| Formula | Space group | Method | Electron-phonon coupling constant λ | Electronic mean free path at T = 300 K [nm] |
|---|---|---|---|---|
| PtPd3Ge2Si2 | Amm2 | DFT (r2SCAN) | 0.252 | 15.96 |
| orthorhombic TiTaGe<sub>2</sub>Si<sub>2</sub> | Amm2 | DFT (r2SCAN) | 0.531 | 5.951 |
| cubic ordered Mg<sub>0.5</sub>Zn<sub>0.5</sub>Ag | Fm-3m | DFT (PBEsol) | 0.308 | 19.18 |